Simulation summary

CrAg$_3$F$_6$ (space group R$\bar{3}$c, no. 167) | r2SCAN | volume of the unit cell (hexagonal axes, Z = 6): 870.0 Å³
SnSi$_4$C$_5$ (space group Imm2, no. 44) | LDA | unit cell volume: 222.0 Å³ | number of atoms in the cell: 20 | volume per atom: 11.10 Å³
VPH$_4$Cl$_3$ (space group P6$_3$mc, no. 186) | r2SCAN | cell volume V (18 atoms): 298.4 Å³ | volume per atom: 16.58 Å³
AlSc$_2$As$_3$ (space group Immm, no. 71) | PET-OMat-S (machine-learned potential) | unit cell volume (Z = 2): 242.2 Å³
In2AlGaSe4 (space group I-42m) | r2SCAN | unit cell volume: 412.0 Å³ | number of atoms in the cell: 16
SbScF$_6$ (space group R$\bar{3}$, no. 148) | WC | unit cell volume (hexagonal axes): 374.5 Å³ | number of formula units Z: 3
In$_3$Au$_2$PtMg$_3$ (space group P$\bar{6}$2m, no. 189) | r2SCAN | unit cell volume (Z = 1): 178.1 Å³
Bi$_2$SeS$_2$ (space group R$\bar{3}$m, no. 166) | r²SCAN+rVV10 | cell volume V (hexagonal axes, Z = 3): 407.2 Å³ | volume per atom: 27.15 Å³